With PBEsol+DMFT, we obtain for BFe$_{2}$ (space group I4/mcm) an electronic heat capacity coefficient γ of 35.40 mJ/(mol K²). As measured, it has a Sommerfeld coefficient of 10.641 mJ/(mol K²).

With r²SCAN+rVV10, we obtain for amorphous In71Al22Zn7 oxide (remark: a learned potential made the glass) a vibrational entropy at 300 K of 2.48 k_B per atom and a zero-point energy of 66.3 meV/atom.